DFT results

r²SCAN run on O3SnSr (space group P4/mbm, #127) finished: bulk modulus = 162 GPa
r²SCAN run on BrH3Li4O3 (space group P21/m, #11) finished: hole effective mass at 14 degrees from the direction perpendicular to the bc plane = 8.6 m0, hole effective mass along [010] = 9.5 m0, hole eff. mass (14° from c) = 9.5 m0
r²SCAN run on Hf6RhGa2 (space group P-62m) finished: E_f = -0.50 eV atom⁻¹
r2SCAN + spin-orbit coupling run on Mn2PtSb6 (space group P-31m, #162) finished: magnetic anisotropy energy density = 0.43 MJ/m³, magnetic anisotropy energy (MAE) = 0.29 meV per magnetic atom
r2SCAN + spin-orbit coupling run on CoMnP6 (space group C2/m, #12) finished: spin-only saturation magnetization μ₀M_s = 0.19 T
r²SCAN run on Al4NiSi2Y (space group R-3m, #166) finished: E_f = -0.49 eV atom⁻¹
BEEF-vdW run on Al7Ni2Ru5 (space group P4/mmm, #123), ruthenium-site cobalt (next to 8 Al, 2 Ni and 4 Ru), doped with 10% cobalt finished: average DOS within approximately ±0.4 eV of the Fermi level = 0.560 states/eV per atom
r²SCAN run on Mn2N2Ni (space group C2/m, #12) finished: Ni 3d orbital occupancy per atom = 8.7, nickel 3d band centre (filled states only, Fermi level at zero) = -1.88 eV, Mn 3d orbital occupancy per atom = 5.4, manganese 3d band centre (filled states only, Fermi level at zero) = -3.13 eV, N 2p orbital occupancy per atom = 4.3, nitrogen 2p band centre (filled states only, Fermi level at zero) = -5.63 eV
r2SCAN+rVV10 with HSE06 band edges run on 2H-MoS2, sulfur-site chlorine finished: (0/+) level relative to the valence band maximum = 0.97 eV, (0/+) level's depth below the conduction band minimum = 0.50 eV
r²SCAN run on Zr5SiSb3 (space group P63/mcm) finished: calculated energy gap = 0.00 eV
BEEF-vdW run on AsNa2Rb (space group R-3m, #166) finished: modulus of rigidity (Hill average) = 9.96 GPa, E_Hill = 23.56 GPa, single-crystal elastic constant C11 = 43.37 GPa, single-crystal elastic constant C12 = 11.93 GPa, single-crystal elastic constant C13 = 1.73 GPa, single-crystal elastic constant C33 = 14.20 GPa
MACE-MPA-0 (machine-learned potential) run on Co2Mg3Y2 (space group C2/m, #12) (remark: without LO-TO splitting) finished: highest phonon wavenumber at q = 0 (without LO–TO splitting) = 248 cm⁻¹